{"compound": "K2NbBr4Cl2", "space_group": "C2/m, no. 12", "method": "r2SCAN+rVV10", "m_h* (∥ b) [m_0]": 10, "hole effective mass at 7° from the c axis [m_0]": 25}
{"compound": "monoclinic Ga2O3", "system": "beryllium-magnesium pair (Be(Ga)–Mg(Ga))", "method": "r2SCAN", "association energy (energy cost of separating the pair) for Be(Ga)⁰ + Mg(Ga)⁰ -> (Be(Ga)–Mg(Ga))⁰ [eV]": 0.20, "association energy (energy cost of separating the pair) for Be(Ga)⁰ + Mg(Ga)⁻ -> (Be(Ga)–Mg(Ga))⁻ [eV]": 0.13, "association energy (energy cost of separating the pair) for Be(Ga)⁻ + Mg(Ga)⁻ -> (Be(Ga)–Mg(Ga))²⁻ [eV]": -0.37}
{"compound": "In3Sn(001) slab", "space_group": "C2/m, no. 12", "method": "RPBE", "γ_surf [J/m^2]": 0.2}
{"compound": "Ba2CuZn6Ga", "space_group": "R-3m", "method": "r2SCAN", "cell volume per atom [Å3/atom]": 22}
{"compound": "orthorhombic LaRh (010)/tetragonal SnO2 (110) interface", "method": "r2SCAN+rVV10", "shortest nearest-neighbour distance across the interface [angstrom]": 2.29, "interface dipole potential [eV]": -3.15}
{"compound": "Ti3Mn2Ga3", "space_group": "P-62m, no. 189", "method": "r2SCAN", "imaginary part of the dielectric constant due to interband transitions at 0.5 eV": 53, "imaginary part of the dielectric constant due to interband transitions at 0.75 eV": 46, "imaginary part of the dielectric constant due to interband transitions at 1 eV": 45, "imaginary part of the dielectric constant due to interband transitions at 1.25 eV": 34, "imaginary part of the dielectric constant due to interband transitions at 1.5 eV": 35, "imaginary part of the dielectric constant due to interband transitions at 2 eV": 21}
{"compound": "FeCoPt2", "space_group": "Pmm2, no. 25", "method": "r2SCAN", "calculated band-gap energy [eV]": 0.0}
{"compound": "cubic Sc4C3 (100)/tetragonal Ca2ZnN2 (001) interface", "method": "r2SCAN+rVV10", "work of separation [J/m^2]": 1.85, "shortest nearest-neighbour distance across the interface [angstrom]": 2.05, "interface dipole potential [eV]": 1.96}
{"compound": "Sr4ZrN4", "space_group": "P-1, no. 2", "system": "hole carriers", "method": "r2SCAN with spin–orbit coupling", "remark": "The undoped crystal's own electrons and holes change the coefficient by 10 μV/K or more up to 10¹⁸ per cm³ at 900 K, and the second set's often at heavier doping and lower temperature too. Those values hang on the gap, and on giving electrons and holes the same relaxation time. r2SCAN usually makes a gap too narrow. HSE06 gives these bands a gap of 1.76 eV", "thermopower at 300 K for a doping level of 1e+18 cm⁻³ [μV K⁻¹]": 630, "thermopower at 300 K for a doping level of 1e+19 cm⁻³ [μV K⁻¹]": 432, "thermopower at 300 K for a doping level of 1e+20 cm⁻³ [μV K⁻¹]": 241, "thermopower at 300 K for a doping level of 1e+21 cm⁻³ [μV K⁻¹]": 81}
{"compound": "Ta3Nb5N8", "space_group": "P3m1", "system": "O substituting for N (site 6 of 8), 4.17% O", "method": "r2SCAN", "DOS within ~0.4 eV of E_F [states/eV per atom]": 0.073}
{"compound": "NiRh3Ga2", "space_group": "P4/mmm", "method": "r2SCAN", "bare plasma frequency ω_pl [eV]": 4.21, "Fermi velocity v_F (rms) [×10⁵ m/s]": 4.55, "figure of merit ρ_0λ [×10⁻¹⁶ Ω m²]": 16.6, "plasma frequency along the direction where it is lowest [eV]": 3.67, "Drude plasma energy (maximum over directions) [eV]": 4.45, "ρ × λ (best axis) [×10⁻¹⁶ Ω m²]": 13.9}
{"compound": "La5AuGe2", "space_group": "I4/mcm, no. 140", "method": "r2SCAN", "total spin moment M_spin with spin–orbit coupling (SOC) [μB per formula unit]": 0.54}
{"compound": "LaRuAsO", "space_group": "P4/nmm, no. 129", "method": "r2SCAN", "cell volume per atom [Å3/atom]": 18}
{"compound": "Zr2CoPt", "space_group": "Amm2, no. 38", "method": "r2SCAN", "bare plasma frequency ω_pl [eV]": 2.61, "Fermi velocity v_F (rms) [×10⁵ m/s]": 2.70, "figure of merit ρ_0λ [×10⁻¹⁶ Ω m²]": 21.9, "plasma frequency along the direction where it is lowest [eV]": 2.38, "Drude plasma energy (maximum over directions) [eV]": 2.75, "ρ × λ (best axis) [×10⁻¹⁶ Ω m²]": 18.6}
{"compound": "chalcopyrite ZnSiP2", "system": "thulium incorporated on the zinc sublattice", "method": "HSE06", "remark": "4f levels left out", "(0/+) level relative to the valence band maximum [eV]": 1.92, "(0/+) level's depth below the conduction band minimum [eV]": 0.07}
{"compound": "Ti4IrZn", "space_group": "C2/m", "method": "r2SCAN", "mean imaginary part of the interband dielectric function from 800 to 2500 nm": 39}
{"compound": "Ti4Ga5Al", "space_group": "P4/m", "method": "r2SCAN", "bare conduction-electron plasma energy E_p [eV]": 3.52, "smallest eigenvalue of the unscreened plasma frequency tensor [eV]": 2.85, "first (lowest) plasmon energy [eV]": 16.19, "solar energy absorption of an opaque layer [%]": 46, "T_vis of a 10 nm film [%]": 24, "hyperbolic bandwidth [eV]": 0.00}
{"compound": "CsCuBr3", "space_group": "C222_1, no. 20", "method": "r2SCAN+rVV10", "energy separation to the next valence band of the same spin [eV]": 0.00}
{"compound": "CaBeSbH", "space_group": "P3m1, no. 156", "method": "r2SCAN", "cell volume per atom [Å3/atom]": 17}
{"compound": "Mg3BN3", "space_group": "P4/mmm, no. 123", "system": "electrons in the conduction band", "method": "HSE06 with spin–orbit coupling", "thermopower at 600 K for a doping level of 1e+18 cm⁻³ [μV K⁻¹]": -447, "thermopower at 600 K for a doping level of 1e+19 cm⁻³ [μV K⁻¹]": -254, "thermopower at 600 K for a doping level of 1e+20 cm⁻³ [μV K⁻¹]": -96}
{"compound": "WZ GaAs", "method": "r2SCAN with spin–orbit coupling", "remark": "The undoped crystal's own electrons and holes change the coefficient by 10 μV/K or more up to 10¹⁸ per cm³ at 900 K, and the second set's often at heavier doping and lower temperature too. Those values hang on the gap, and on giving electrons and holes the same relaxation time. r2SCAN usually makes a gap too narrow. HSE06 gives these bands a gap of 1.23 eV", "intrinsic thermopower at 600 K with a scattering rate proportional to the density of states [μV K⁻¹]": -708, "intrinsic thermopower at 900 K with a scattering rate proportional to the density of states [μV K⁻¹]": -474}
{"compound": "Cs3KCd2F9", "space_group": "P-3m1, no. 164", "method": "HSE06", "size of the largest magnetic moment inside any cadmium atomic sphere [Bohr magnetons]": 0.11, "size of the largest magnetic moment inside any fluorine atomic sphere [Bohr magnetons]": 0.11}
{"compound": "Mg2Ag7Al2", "space_group": "Imm2, no. 44", "method": "r2SCAN", "bare conduction-electron plasma energy E_p [eV]": 5.75, "smallest eigenvalue of the unscreened plasma frequency tensor [eV]": 4.44, "plasmonic quality factor −ε_1/ε_2 at 633 nm": 0.60, "solar energy absorption of an opaque layer [%]": 27, "T_vis of a 10 nm film [%]": 19, "hyperbolic bandwidth [eV]": 0.00}
{"compound": "Y4SeS2", "space_group": "R-3m", "method": "r2SCAN", "formation energy per atom [eV/atom]": -1.9}